Simulation summary

* Ag$_2$F$_7$FeMg weberite: r2SCAN+U antiferromagnetic ordering temperature 4.3 K, mean-field transition temperature T$_{MF}$ 6.3 K, paramagnetic Curie–Weiss temperature -7.0 K, magnon bandwidth 0.66 meV, speed of the fastest magnons 0.38 km/s, minimum spin-wave velocity 0.25 km/s